crystal; symmetry; case; theory; κL along a in a single 100 nm grain [W m⁻¹ K⁻¹]; κL along b in a single 100 nm grain [W m⁻¹ K⁻¹]; lattice thermal conductivity along the c axis within a single 100 nm grain [W m⁻¹ K⁻¹]
NaBa3TaO6; R-3c; evaluated at temperature T = 600 K; DFT-r2SCAN; 1.6; 1.6; 1.7